Calculated properties

Compound & Space group & Method & Remark & Result \\
\hline
trigonal Ti$_2$ZrHf$_3$C$_3$N$_3$ & P31m, #157 & DFT (PBEsol) & - & unit-cell volume 134.8 Å³; number of formula units Z 1 \\
tetragonal Zr$_2$ScMgN$_4$ & I$\bar{4}$m2, #119 & r2SCAN meta-GGA & - & unit-cell volume (Z = 2) 184.3 Å³ \\
ThCuAsSe & P3m1 & r2SCAN meta-GGA & - & unit-cell volume 97.56 Å³; number of atoms in the cell 4 \\
cubic EuH$_2$ & Fm$\bar{3}$m, #225 & PET-OMat-S (machine-learned potential) & - & unit-cell volume (12 atoms) 178.7 Å³ \\
trigonal CaAs$_2$O$_6$ & P$\bar{3}$1m, #162 & DFT (PBEsol) & - & unit-cell volume (Z = 1) 105.1 Å³; volume per atom 11.68 Å³ \\
rhombohedral WSi$_4$C$_5$ & R3m, #160 & DFT (PBEsol) & - & unit-cell volume (hexagonal axes) 324.8 Å³; number of formula units Z 3; volume per atom 10.83 Å³ \\
orthorhombic NaMoO$_6$P & Fddd, #70 & r2SCAN meta-GGA & - & unit-cell volume 2092 Å³; number of atoms in the cell 144 \\
Pt6CuAl & P4/mmm & MACE-MPA-0 (machine-learned potential) & - & unit-cell volume 119.2 Å³; number of atoms in the cell 8 \\
monoclinic Zr$_4$GeAs$_7$ & Pm, #6 & r2SCAN meta-GGA & - & unit-cell volume (Z = 1) 229.3 Å³ \\
rhombohedral Cu$_4$KP$_3$ & R$\bar{3}$m, #166 & HSE03 & - & unit-cell volume (hexagonal axes) 424.1 Å³; number of formula units Z 3; volume per atom 17.67 Å³ \\
triclinic ZnAu$_4$Sc & P$\bar{1}$, #2 & PET-OMat-S (machine-learned potential) & - & unit-cell volume 107.4 Å³; number of atoms in the cell 6 \\
tetragonal WO$_3$ & P$\bar{4}$2$_1$m, #113 & PET-MAD-S 1.6 (machine-learned potential) & - & unit-cell volume (Z = 4) 222.7 Å³; volume per atom 13.92 Å³ \\
cubic ZrHfCa$_2$O$_6$ & Fm$\bar{3}$m, #225 & DFT (PBEsol) & - & unit-cell volume 545.6 Å³; number of atoms in the cell 40 \\
tetragonal MgBeGe$_2$As$_4$ & I$\bar{4}$2m, #121 & r2SCAN0 & - & unit-cell volume (16 atoms) 347.1 Å³ \\
cubic ZrSe$_2$ & Fd$\bar{3}$m, #227 & HSE06 hybrid DFT & - & unit-cell volume (Z = 16) 1269 Å³ \\
orthorhombic Sn$_2$Cu$_2$AuNi$_3$ & Amm2, #38 & r2SCAN meta-GGA & - & unit-cell volume (16 atoms) 226.2 Å³; volume per atom 14.14 Å³ \\
Rb2TaBr6 & Fm-3m & r2SCAN+rVV10 & - & unit-cell volume 1151 Å³; number of atoms in the cell 36 \\
orthorhombic Ga$_4$Cr & Immm, #71 & DFT (PBE) & not the ground state & unit-cell volume (10 atoms) 187.3 Å³ \\
hcp Y & - & vdW-DF-C09 & - & unit-cell volume 62.09 Å³; number of atoms in the cell 2 \\
orthorhombic AlIn$_3$As$_3$P & Pmm2, #25 & PET-OMAD-S (machine-learned potential) & - & unit-cell volume (8 atoms) 208.1 Å³ \\
rhombohedral Mo$_2$NiO$_7$ & R$\bar{3}$, #148 & r2SCAN+U & - & unit-cell volume (hexagonal axes, Z = 3) 539.4 Å³ \\
rhombohedral Cd$_2$SeTe & R$\bar{3}$m, #166 & PET-OMAD-S (machine-learned potential) & - & unit-cell volume (hexagonal axes) 295.3 Å³; number of formula units Z 3 \\
rhombohedral ordered Mg$_{0.2}$Cd$_{0.8}$Te & R3m, #160 & SG4 & - & unit-cell volume (hexagonal axes) 1021 Å³; number of atoms in the cell 30 \\
cubic Mn$_3$Ge & Pm$\bar{3}$n, #223 & DFT (PBEsol) & - & unit-cell volume 89.23 Å³; number of atoms in the cell 8; volume per atom 11.15 Å³ \\